We ran PBEsol, with the gap widened to HSE06's on BeSiSb<sub>2</sub> (space group Pna2<sub>1</sub>) and found that its optical dielectric constant ε<sub>∞</sub> with the gap opened to match HSE06 is 11.6 and its static relative permittivity ε<sub>r</sub> with the bandgap opened to match HSE06 is 11.9. When YAlCO (space group P6<sub>3</sub>mc) is calculated with PBEsol, with the gap widened to HSE06's, the optical dielectric constant ε<sub>∞</sub> with the gap opened to match HSE06 is 6.7 and the static relative permittivity ε<sub>r</sub> with the bandgap opened to match HSE06 is 18.6. When ZnBe<sub>3</sub>Se<sub>4</sub> (space group P-4m2) (carriers: holes) is calculated with PBEsol, with the gap widened to HSE06's, the optical dielectric constant ε<sub>∞</sub> with the gap opened to match HSE06 is 5.7 and the static relative permittivity ε<sub>r</sub> with the bandgap opened to match HSE06 is 7.9. When Bi<sub>2</sub>OS<sub>2</sub> (space group P4/nmm) is calculated with PBEsol, with the gap widened to HSE06's, the optical dielectric constant ε<sub>∞</sub> with the gap opened to match HSE06 is 14.6 and the static relative permittivity ε<sub>r</sub> with the bandgap opened to match HSE06 is 144.1. We ran PBEsol, with the gap widened to HSE06's on LiAgGa<sub>2</sub>Te<sub>4</sub> (space group I-4) and found that its optical dielectric constant ε<sub>∞</sub> with the gap opened to match HSE06 is 7.7 and its static relative permittivity ε<sub>r</sub> with the bandgap opened to match HSE06 is 10.2. When Be<sub>2</sub>Si<sub>2</sub>AsP<sub>3</sub> (space group C2) is calculated with PBEsol, with the gap widened to HSE06's, the optical dielectric constant ε<sub>∞</sub> with the gap opened to match HSE06 is 8.7 and the static relative permittivity ε<sub>r</sub> with the bandgap opened to match HSE06 is 9.8. We ran PBEsol, with the gap widened to HSE06's on germanium(IV) sulfide (space group P4<sub>2</sub>/nmc) and found that its optical dielectric constant ε<sub>∞</sub> with the gap opened to match HSE06 is 5.4 and its static relative permittivity ε<sub>r</sub> with the bandgap opened to match HSE06 is 8.5.